Calculated properties

Q: What does Meep, on r²SCAN give for Sc3Al [#194]?
A: The WGP extinction ratio at 193 nm is 19.0 dB and the optical transmission through the wire-grid polarizer (WGP) at 193 nm is 31 %.

Task: estimate the Meep, on r²SCAN+D4 result for pilsenite (Bi4Te3) [#166].
Answer: WGP extinction ratio at 193 nm 8.3 dB and optical transmission through the wire-grid polarizer (WGP) at 193 nm 22 %